| Formula | Symmetry | Method | Shear modulus [GPa] | Young's modulus [GPa] |
|---|---|---|---|---|
| tetragonal SrAg2F4 (strontium silver fluoride) | #123 | r2SCAN+rVV10 | 15 | 42 |